Ti$_4$HfCN$_4$ in #160
functional: GFN1-xTB (tight binding)
volume of the conventional unit cell (hexagonal axes, Z = 3): 288.6 Å³

2H-WSSe
functional: PET-OMAD-S+D3(BJ) (machine-learned potential)
volume of the conventional unit cell: 105.6 Å³
number of formula units Z: 2
volume per atom: 17.61 Å³

CsCdI$_2$Br in #25
functional: LDA
volume of the conventional unit cell: 177.9 Å³
number of atoms in the cell: 5
volume per atom: 35.57 Å³

LaMgAuSb$_2$ in #156
functional: PBE0
volume of the conventional unit cell: 139.1 Å³
number of atoms in the cell: 5
volume per atom: 27.83 Å³

ordered MgS$_{0.5}$Se$_{0.5}$ in #122
functional: r2SCAN
volume of the conventional unit cell: 390.7 Å³
number of atoms in the cell: 16

LaNi$_4$Ge in #65
functional: r2SCAN
volume of the conventional unit cell: 174.5 Å³
number of formula units Z: 2

HfTiO4 in C2/m
functional: SevenNet-0 (machine-learned potential)
volume of the conventional unit cell: 311.5 Å³
number of atoms in the cell: 24
volume per atom: 12.98 Å³

LaScPt in #129
functional: r2SCAN
volume of the conventional unit cell: 149.5 Å³
number of atoms in the cell: 6

LiCaCl3 in R3c
functional: MACE-MPA-0 (machine-learned potential)
volume of the conventional unit cell (hexagonal axes, 30 atoms): 728.9 Å³

TiAuZnAl in #47
functional: r2SCAN+SOC
volume of the conventional unit cell: 62.06 Å³
number of atoms in the cell: 4

KNaNiF$_4$ in #42
functional: r2SCAN
volume of the conventional unit cell (Z = 4): 385.4 Å³

DySm$_2$Co$_2$P$_2$ in #57
functional: PBE
volume of the conventional unit cell: 519.4 Å³
number of formula units Z: 4
volume per atom: 18.55 Å³

CuTa in #221
functional: revPBE
volume of the conventional unit cell (Z = 1): 30.93 Å³

BaCaSe$_2$ in #194
functional: HISS
volume of the conventional unit cell: 246.1 Å³
number of formula units Z: 2

InAlSbAs in #156
functional: PBEsol
volume of the conventional unit cell: 114.4 Å³
number of formula units Z: 1

hafnium monosilicide in #225
functional: LDA
volume of the conventional unit cell: 145.5 Å³
number of atoms in the cell: 8